Calculated properties

Calculations on a Ti interstitial in BaO$_{11}$Ti$_5$ (space group P2$_1$/c, No. 14) with r2SCAN with HSE06 band edges (remark: further charges may be stable) yield a free-to-bound emission linewidth at 300 K (hole capture in charge state +3) of 0.62 eV.